DFT results

DFT (r2SCAN) run on CaGa₂Te₄ [P3̄m1] finished: unit cell volume = 235.8 Å³, number of formula units Z = 1
r2SCAN+U run on NaBiTi₂O₆ [Pmc2₁] finished: unit cell volume = 231.8 Å³, number of formula units Z = 2, volume per atom = 11.59 Å³
SCAN+rVV10 run on TaW₃S₇Te [P3m1] finished: unit-cell volume = 230.1 Å³, number of formula units Z = 1
r2SCAN+rVV10 run on Ta2FeCoSiSb [Pmn21] finished: conventional cell volume (12 atoms) = 189.8 Å³
DFT (PBEsol) run on CoIrGe₂Si₂ [R3̄m] finished: volume of the conventional unit cell (hexagonal axes, Z = 3) = 266.9 Å³
PET-OMAD-S+D3(BJ) (machine-learned potential) run on hexagonal CdTe [P6₃mc] finished: volume of the conventional unit cell = 131.9 Å³, number of formula units Z = 2
DFT (r2SCAN) run on HgAsSe₂ [R3̄m] finished: cell volume V (hexagonal axes, Z = 3) = 277.5 Å³
DFT (PBEsol) run on AuCuIn8 [C222] finished: cell volume V (20 atoms) = 465.1 Å³
DFT (r2SCAN) run on Ti₄SiCN [Cmc2₁] finished: unit cell volume = 346.3 Å³, number of formula units Z = 4
DFT (PBEsol) run on InGa2AlAs4 [Amm2] finished: cell volume = 384.5 Å³, number of atoms in the cell = 16
r2SCAN+rVV10 run on Na₂Be₂GeSe [Pmma] finished: volume of the unit cell = 228.1 Å³, number of formula units Z = 2, volume per atom = 19.01 Å³
r2SCAN+rVV10 run on CrZn₃P₄ [Pc] finished: unit cell volume (16 atoms) = 270.1 Å³
DFT (r2SCAN) run on GdWN3 [P21/m] finished: volume of the unit cell = 158.1 Å³, number of formula units Z = 2
DFT (r2SCAN) run on Ti₂NbC₃ [P6₃/mmc] finished: volume of the conventional unit cell = 126.0 Å³, number of formula units Z = 2
PET-OMat-S+D3(BJ) (machine-learned potential) run on BiPN₂Cl₄ [Cm] finished: unit-cell volume = 406.0 Å³, number of formula units Z = 2, volume per atom = 25.38 Å³
DFT (PBEsol) run on orthorhombic ZnSiN₂ finished: unit cell volume = 164.1 Å³, number of atoms in the cell = 16, volume per atom = 10.25 Å³